Simulation summary

[PBEsol, harmonic, at constant volume] KMgInSb2 in I-4m2, element: K: constant-volume heat capacity at 298 K (PBEsol, harmonic approximation) = 121.0 J/(mol K)
[PBEsol, harmonic, at constant volume] RhPtSn in Pnma, element: Sn: constant-volume heat capacity at 298 K (PBEsol, harmonic approximation) = 72.0 J/(mol K)
[PBEsol, harmonic, at constant volume] Ra2SrCl6 in Immm: constant-volume heat capacity at 298 K (PBEsol, harmonic approximation) = 217.8 J/(mol K)
[PBEsol, harmonic, at constant volume] Li4(O2)F3 in R-3m: constant-volume heat capacity at 298 K (PBEsol, harmonic approximation) = 180.0 J/(mol K)